compound & symmetry & method & result \\
\hline
CrV$_4$ & R$\bar{3}$m & PBEsol & volume of the unit cell (hexagonal axes, Z = 3) 187.8 Å³; volume per atom 12.52 Å³ \\
Ta$_2$IrAg$_3$S$_6$ & R$\bar{3}$m & r2SCAN+rVV10 & volume of the unit cell (hexagonal axes, Z = 3) 681.8 Å³ \\
cubic spinel Cr$_2$CuO$_4$ & - & PBEsol & unit cell volume 561.6 Å³; number of formula units Z 8 \\
ScKBr$_4$ & P2/c & HSE06 & unit-cell volume (Z = 2) 430.3 Å³ \\
BiNbO4 & Pnna & HSEsol & cell volume 325.0 Å³; number of atoms in the cell 24; volume per atom 13.54 Å³ \\
Pb$_5$S$_4$Te & C2/m & HSE06 & volume of the conventional unit cell 561.9 Å³; number of formula units Z 2; volume per atom 28.09 Å³ \\
AlB$_2$N$_3$ & P6$_3$mc & PBEsol & unit cell volume (12 atoms) 88.72 Å³ \\
Nb$_3$Ta$_3$As$_3$Sb$_2$P & C2 & r2SCAN & volume of the conventional unit cell 442.9 Å³; number of atoms in the cell 24; volume per atom 18.45 Å³ \\